MgHfIr2 in P4/mmm
functional: r2SCAN meta-GGA
main component Vzz of the EFG tensor at Mg: 0.09 ×10²¹ V/m²
ηQ(Mg): 0.00
magnitude of e²qQ/h at the Mg site: 0.410 MHz
maximum magnesium nuclear quadrupole resonance (NQR) frequency: 0.123 MHz
ηQ(Hf): 0.00

K2TiPoS2 in Cmcm
functional: r²SCAN+rVV10
S 3p PDOS per atom integrated over occupied states: 4.9
centre of gravity of the occupied S 3p states with respect to the top of the valence band: -2.87 eV

Y2MgIn9 in P4/mmm, #123
functional: r2SCAN meta-GGA
PDOS(EF) of yttrium 4d orbitals per eV per atom of Y: 0.53
PDOS(EF) of indium 5s orbitals per eV per atom of In: 0.13
PDOS(EF) of indium 5p orbitals per eV per atom of In: 0.29

Hf6PtSn in Pm-3, #200, Fe_Pt defect, 1 out of 4
functional: r2SCAN meta-GGA
spin polarization near EF: -6.91 %

C6H9BBr3P in P21/c, #14
functional: HSE06 hybrid DFT
calculated Eg: 5.00 eV

elpasolite Cs2NaInF6
functional: r2SCAN meta-GGA
shear modulus: 22 GPa
E: 56 GPa

Zn3Mo2O9 in P21/m, #11, Zn_i defect
functional: r²SCAN with HSE06 band edges
remark: further charges may be stable
E_ZPL (hole capture, initial charge +1): 3.21 eV
lattice relaxation energy for hole capture by the +1 charge state: 0.62 eV
mean energy of the phonons coupled to hole capture by a centre of charge +1: 70 meV
Huang–Rhys factor (lower bound) for hole capture in the +1 charge state: 8.8
classical barrier for nonradiative hole capture in charge state +1: 2.71 eV
luminescence band maximum for radiative capture of a hole by the defect with charge +1: 2.59 eV

SnVSe2Te2 in P3m1, #156
functional: LDA+SOC
electronic DOS in a window of about ±0.2 eV centered on the Fermi energy: 0.632 states/eV per atom
maximum spin magnetic moment on a single atom: 0.720 Bohr magnetons
largest magnitude of the atomic orbital moment μL: 0.010 Bohr magnetons